Simulation summary

tetragonal In5GaS8 in #82 (+2% uniaxial strain along [110], other dimensions held) was studied in r2SCAN meta-GGA, where its electronic DOS in a window of about ±0.4 eV centered on the Fermi energy equals 0.257 states/eV per atom, its E_strain equals 2.557 meV per atom and its uniaxial stress (tension positive) equals 1.650 GPa.
Within rSCAN, trigonal Cd2PbS2Te in #156 is found to have a calculated band-gap energy of 0.8 eV.
monoclinic Ag4CdSi2S7 in #9 was studied in r2SCAN meta-GGA (remark: without LO-TO splitting), where its highest phonon wavenumber at q = 0 (without LO–TO splitting) equals 567 cm-1.
Within r2SCAN+rVV10, CrPS4 in C2/m is found to have a convex hull distance ΔE_hull of 100 meV per atom, a crystal binding energy relative to isolated atoms of 3.79 eV/atom and a D_calc of 3.21 g/cm³. In experiments on CrPS4 (C2), the density is 2.88 g/cm³ (directly measured density).
orthorhombic Sc2SeO6 in #19 was studied in DD-RSH-CAM with spin-orbit coupling, where its calculated bandgap difference (lowest direct − fundamental, DD-RSH-CAM) equals 0.04 eV.
Hole carriers in triclinic C4H8Li2O8 in #2 was studied in r2SCAN + spin-orbit coupling, where its max. power factor/τ (T = 300 K) equals 19 ×10¹⁰ W/(m K² s) and its max. power factor/τ (T = 600 K) equals 18 ×10¹⁰ W/(m K² s).
Within r2SCAN meta-GGA, tetragonal ScNi2Cu4 in #139 is found to have a minimum Ni–Ni interatomic distance of 2.36 Å, a minimum Cu–Cu interatomic distance of 2.39 Å and a closest Sc–Cu contact distance of 2.62 Å.
Within r2SCAN meta-GGA, cubic Sc3GaN (210) in #221 is found to have a WF of 3.3 eV.
I41/amd TiO2(112) on I4/mmm Sr2TiO4(001) was studied in r2SCAN+rVV10 with HSE06 band edges, where its VBO (TiO2 relative to Sr2TiO4) equals -2.08 eV and its CBO (TiO2 relative to Sr2TiO4) equals -2.02 eV.
Interstitial molybdenum in rhombohedral BaTiO3 was studied in r2SCAN with HSE06 band edges (remark: further charges may be stable), where its ε(+3/+2) − Ev equals 2.59 eV and its Ec − ε(+3/+2) equals 1.37 eV.
A lithium-for-mercury substitution in tetragonal HgBeS2 in #122 (in the growth that favours it most) was studied in r2SCAN with HSE06 band edges, where its defect formation energy at the valence band maximum (q = -1) equals 1.09 eV.
Within r2SCAN meta-GGA, cubic Mn3GaN in #221 (remark: has imaginary modes) is found to have a maximum imaginary frequency in the phonon spectrum (given as negative) of -21 cm-1 and an ω_max of 584 cm-1.
Within r2SCAN meta-GGA, rhombohedral RhIr in #166 is found to have an occupation n_4d per Rh atom of 8.1, a centroid of the occupied Rh 4d PDOS (EF = 0) of -3.32 eV, an occupation n_5d per Ir atom of 7.8 and a centroid of the occupied Ir 5d PDOS (EF = 0) of -3.79 eV.
Within r2SCAN meta-GGA, orthorhombic Sc2SbO in #59 is found to have a D_calc of 5.24 g/cm³, a formation energy ΔEcp relative to the most competing phases of 45 meV per atom, a crystal binding energy relative to isolated atoms of 5.51 eV/atom and a N(EF) of 0.40 per eV per atom.
orthorhombic Co2O3 in #60 was studied in r2SCAN+U, where its ⟨q_Bader⟩(Co) equals 1.51 e and its ⟨q_Bader⟩(O) equals -1.01 e.
Within r2SCAN+rVV10, tetragonal GaSn2Br5 (100) in #140 is found to have a surface formation energy of 0.2 J m-2.
orthorhombic In2Se3 in #44 was studied in r2SCAN+rVV10, where its convex hull distance ΔE_hull equals 14 meV per atom, its crystal binding energy relative to isolated atoms equals 3.34 eV/atom and its D_calc equals 5.33 g/cm³. Measurements on In2Se3 (hexagonal) find a density of 5.8 g/cm³ (298 K). Measurements on In2Se3 (phase not stated) find a cohesive energy of 3.05 eV per atom (heats of formation).
hexagonal ScPd2B (11-21) in #180 was studied in r2SCAN meta-GGA, where its surface formation energy equals 1.8 J m-2.
Within r2SCAN meta-GGA, the (123) surface of KBrO4 in I41/a (remark: may be polar) is found to have a surface formation energy of 0.2 J m-2.
tetragonal Ba3ZnAs2O in #123 was studied in B1WC, where its calculated band-gap energy equals 1.2 eV.
TiZrSn2As2 in P4mm was studied in PET-MAD-S 1.6 (machine-learned potential), where its lowest Γ-point phonon frequency excluding acoustic modes (imaginary reported as negative) equals 48.11 cm-1.
Within r2SCAN meta-GGA, rhombohedral Pd3Au2In2 in #166 is found to have a ρ × λ (worst axis) of 13.4 ×10⁻¹⁶ Ω m².
monoclinic PdPtCl6 in #12 was studied in HSE06 hybrid DFT, where its calculated band-gap energy equals 1.7 eV.
Within r2SCAN+DMFT at 600 K with a fixed double counting, paramagnetic, cubic La12Co6Ag in #204 is found to have a DMFT gap in the paramagnetic phase of 0.0 eV, a ratio of the DMFT effective mass to the band mass of 1.11, a linear specific-heat coefficient γ (DMFT, per f.u.) of 53.8 mJ/(mol K²), a maximum DMFT instantaneous local moment √⟨m_z²⟩ of 1.41 Bohr magnetons and a DMFT long-time local moment along one axis in the paramagnetic state, maximum over sites of 0.13 Bohr magnetons.